{"formula": "LaLi2ScTe4", "sg": "P2/m", "xc": "PET-MAD-S 1.6 (machine-learned potential)", "unit cell volume (Z = 1) [Å³]": 229.8, "volume per atom [Å³]": 28.73}
{"formula": "LiAg2Bi3S6", "sg": "C2/m", "xc": "r2SCAN", "unit cell volume [Å³]": 529.4, "number of formula units Z": 2}
{"formula": "Ag3LiO6Rh2", "sg": "C2/m", "xc": "MACE-MPA-0 (machine-learned potential)", "unit cell volume (24 atoms) [Å³]": 309.0, "volume per atom [Å³]": 12.87}
{"formula": "GeSi4C5", "sg": "R3m", "xc": "PET-OMat-S (machine-learned potential)", "conventional cell volume (hexagonal axes) [Å³]": 324.4, "number of formula units Z": 3}
{"formula": "LaNi2Si", "sg": "R-3m", "xc": "PBEsol", "unit cell volume (hexagonal axes) [Å³]": 203.1, "number of atoms in the cell": 12}
{"formula": "Cs2LiVI6", "sg": "P-3m1", "xc": "r2SCAN", "volume of the unit cell [Å³]": 402.1, "number of atoms in the cell": 10}
{"formula": "Al4As3Ga2N3", "sg": "P3m1", "xc": "PET-MAD-S 1.6 (machine-learned potential)", "cell volume V [Å³]": 193.7, "number of atoms in the cell": 12}
{"formula": "Cs2Te5", "sg": "Cmcm", "xc": "HSEsol", "conventional cell volume [Å³]": 1146, "number of atoms in the cell": 28}
{"formula": "AcAs2Cu", "sg": "Imm2", "xc": "r²SCAN+rVV10", "conventional cell volume (Z = 4) [Å³]": 357.6}
{"formula": "LaRh2", "sg": "P6_3/mmc", "xc": "MACE-MPA-0 (machine-learned potential)", "unit cell volume (Z = 4) [Å³]": 230.8, "volume per atom [Å³]": 19.23}
{"formula": "GaNSr", "sg": "P4/nmm", "xc": "r2SCAN", "unit cell volume [Å³]": 112.0, "number of formula units Z": 2, "volume per atom [Å³]": 18.67}
{"formula": "lanthanum gallium garnet", "sg": "Ia-3d", "xc": "PBEsol", "unit cell volume (Z = 8) [Å³]": 2011}
{"formula": "Gd6O12W", "sg": "R-3", "xc": "r²SCAN+U", "unit cell volume (hexagonal axes) [Å³]": 803.7, "number of atoms in the cell": 57}
{"formula": "C6HfSi5", "sg": "P3m1", "xc": "PET-OMAD-S (machine-learned potential)", "unit cell volume [Å³]": 134.7, "number of formula units Z": 1}
{"formula": "Cl3I4P", "sg": "P-1", "xc": "r²SCAN+D4", "unit-cell volume [Å³]": 620.3, "number of formula units Z": 2, "volume per atom [Å³]": 38.77}
{"formula": "C4CuIr", "sg": "Cmmm", "xc": "HSE06", "conventional cell volume [Å³]": 128.7, "number of formula units Z": 2}